DFT results

With PET-OMAD-S (machine-learned potential), we obtain for Ti₃ZnAl₂ intermetallic (space group Cmmm) a unit cell volume of 185.3 Å³, a number of formula units Z of 2 and a volume per atom of 15.44 Å³.
Calculations on platinum gold arsenide (Pt₆AuAs) (space group Fm3̄m) with PET-OMat-S (machine-learned potential) yield a unit cell volume of 512.4 Å³, a number of formula units Z of 4 and a volume per atom of 16.01 Å³.